| compound | space group | system | method | remark | result |
|---|---|---|---|---|---|
| AgMnIO6 | P312 | - | DFT (r2SCAN) | - | size of the spin moment per manganese atom with spin-orbit interaction included 2.51 μB |
| Cs2TlMnCl6 | Fm-3m | - | DFT (r2SCAN) | - | mean combined spin moment of each Mn atom and the polarization it induces 4.13 μB |
| Pnma Co2Si(001) on P-6m2 WN(0001) | - | - | r2SCAN+rVV10 | - | W_sep 6.10 J/m²; closest atomic contact across the interface 2.30 Å; Φ(Co2Si) − Φ(WN) -0.38 eV |
| Mo2SeTe3 | Pm | - | rVV10 | without LO-TO splitting | maximum zone-center phonon frequency (no LO-TO splitting) 292 1/cm |
| Sr2Pd3In5 | Cmc21 | - | DFT (r2SCAN) | - | Sr 4d projected DOS at the Fermi level (states/eV per Sr atom) 0.43; Pd 4d projected DOS at the Fermi level (states/eV per Pd atom) 0.21; In 5s projected DOS at the Fermi level (states/eV per In atom) 0.070; In 5p projected DOS at the Fermi level (states/eV per In atom) 0.53 |
| Ba2In2O5 (100)/monoclinic Ga2O3 (100), fit 2 | - | - | r2SCAN+rVV10 | - | closest atomic contact across the interface 1.79 Å |
| InSbSe2 | R-3m | - | DFT (PBEsol) | - | volume per atom 26.1 Å3/atom |
| NaTiOF3 | Ama2 | - | r2SCANh | - | calculated energy band gap 4.96 eV |
| vertical Mo0.25W0.75S2/WS2 heterostructure of monolayers | - | - | HSE06 with r2SCAN's spin-orbit shift | - | calculated band gap of WS2 2.04 eV; calculated band gap of Mo0.25W0.75S2 2.05 eV |
| In6MoO12 | R-3 | hole trapped by its own lattice distortion | DFT (r2SCAN) | - | E_ST 0.85 eV; level energy relative to the VBM (E − E_VBM) 2.11 eV; structural distortion energy ΔE_dist 1.26 eV; activation energy for hopping 0.16 eV |
| zinc-blende SiGe | - | pair made of a germanium vacancy and substitutional antimony on the silicon site, an ordered alloy | hybrid DFT (HSE06) | Sb_Si–v_Ge(-1) can rearrange into a lower defect; Sb_Si–v_Ge(-2) can rearrange into a lower defect; Sb_Si–v_Ge can rearrange into a lower defect | ε(−/2−) − E_v 1.01 eV; E_c − ε(−/2−) 0.08 eV |
| Pd6Au5Bi | Immm | - | DFT (r2SCAN) | - | worst-axis ρ_0λ 20.1 ×10⁻¹⁶ Ω m² |
| RbGd3F10 | P63mc | at 300 K | DFT (r2SCAN) | - | lattice contribution to the thermal conductivity along a within one grain of size 100 nm 1.3 W/(m K); b-axis lattice thermal conductivity of a single 100 nm grain 1.3 W/(m K); κ_L along c in a single 100 nm grain 1.2 W/(m K) |
| C18H15ClN4O2 | P-1 | - | r2SCAN+rVV10 | - | principal component of the electric field gradient at the chlorine site -1.52 ×10²¹ V/m²; asymmetry parameter of the electric field gradient at Cl 0.97; size of the Cl NMR quadrupolar coupling C_Q 2.99 MHz; highest pure quadrupole resonance frequency of chlorine 1.72 MHz |
| lithium triniobate | P21/c | p-type carriers | HSE06 + spin-orbit coupling | - | S (900 K, doping 1e+18 cm⁻³) 818 uV/K; S (900 K, doping 1e+19 cm⁻³) 620 uV/K; S (900 K, doping 1e+20 cm⁻³) 422 uV/K; S (900 K, doping 1e+21 cm⁻³) 227 uV/K |
| Ag2GaBS4 | I-4 | substitutional beryllium on the boron site, in the growth that favours it most | r2SCAN with HSE06 band edges | - | ΔE_f(q = +1) with the Fermi energy at the VBM 1.52 eV; ΔE_f(q = 0) with the Fermi energy at the VBM 1.09 eV; ΔE_f(q = -1) with the Fermi energy at the VBM 1.23 eV |
| C12H34Cl6O14Tb2 | P-1 | - | hybrid DFT (HSE06) | 4f levels left out | calculated energy band gap 6.94 eV |
| SrLaY2S4 | P2/m | - | DFT (r2SCAN) | - | reflectivity at 450 nm 9 %; reflectivity at 550 nm 41 %; reflectivity at 633 nm 58 %; reflectivity at 650 nm 62 % |
| ZnInAlSe4 | I-4 | at 600 K | r2SCAN+rVV10 | - | phonon frequency below which 50% of the heat is carried for a grain size of 100 nm 43 1/cm; phonon frequency below which 90% of the heat is carried for a grain size of 100 nm 80 1/cm |
| BaCeMoN4 | P21/m | - | DFT (r2SCAN) | - | electron effective mass m_n* (density of states) 17 m0; conduction band effective density of states N_c at 300 K 1.7e+21 per cm³; energy offset of the second conduction band from the first 0.00 eV; effective mass (holes) 2.5 m0; DOS effective mass m*_DOS (holes) 4.0 m0; valence band effective density of states N_v at 300 K 2e+20 per cm³ |
| SrNbO2 | C2/m | on the lattice of SrVO2 | PET-OMat-S (machine-learned potential) | doubtful | highest Γ-point phonon frequency of the simulation cell 412.2 1/cm |
| Ti5Fe4Ni | P4/mmm | - | DFT (r2SCAN) | - | N(E_F) 0.49 per eV per atom |
| carbon dioxide | P42/mnm | at 1.5 GPa | PBEsol+D3(BJ) | doubtful | orientationally averaged effective hole mass (harmonic average) 2.447 m0 |
| Pnma SrY2O4(001) on Pna21 CdP2(010) | - | - | r2SCAN+rVV10 with HSE06 band edges | - | valence band discontinuity ΔE_v (positive if higher in SrY2O4) -2.08 eV; conduction band discontinuity ΔE_c (positive if higher in SrY2O4) 1.11 eV |
| BaIn(BF4)F2 | P1 | - | DFT (r2SCAN) | - | NLO coefficient d_powder 1.79 pm/V; maximum second-order NLO coefficient d for co-polarized fundamental and SH waves 4.28 pm/V; Miller's ratio 0.470 pm/V |
| Yb2FeC4 | Ibam | - | DFT (r2SCAN) | - | maximum sphere-projected spin moment 2.19 μB |
| NbRhGe | Pnma | (210) facet | DFT (r2SCAN) | - | E_vac − E_F 4.59 eV |
| amorphous TiO2 | - | Sn on Ti's site, mean over sites | hybrid DFT (HSE06) | this method failed its lab check; a learned potential made the glass; the carrier often lies away from the defect | ε(+/0) − E_v 1.08 eV; E_c − ε(+/0) 3.16 eV; ε(0/−) − E_v 3.58 eV; E_c − ε(0/−) 0.66 eV; ε(−/2−) − E_v 3.81 eV; E_c − ε(−/2−) 0.43 eV |
| Fe4Co | P-3m1 | (10-10) surface, 4.2 Å film | DFT (PBEsol) | doubtful: the cells may differ in a second way, such as a distortion that only some of them made, so their differences needn't come from the stated change | E_vac − E_F 4.72 eV |
| TaWCo6 | Pmm2 | +1% biaxial strain in the (001) plane | DFT (PBEsol) | - | magnetization M 0.32 μB per atom |
| Hf3CoAl3Si2 | P-62m | - | DFT (r2SCAN) | - | logarithmic volume derivative of the magnetic moment 1.75; modulus of hydrostatic compression 143 GPa |
| BaAg2MnV2O8 | P-3 | double counting: following, bands: pbesol, kelvin: 600 | PBEsol+DMFT at 600 K with no U on the anions | - | magnetic-ion share of the DMFT DOS at the gap edge where that share is smaller (0 if gapless or if a wide band sets the gap) 1 % |